## GaPt in P2₁3, #198
r²SCAN results
critical temperature for superconductivity with Coulomb parameter μ* = 0.10: 0.00 K
critical temperature for superconductivity with Coulomb parameter μ* = 0.16: 0.00 K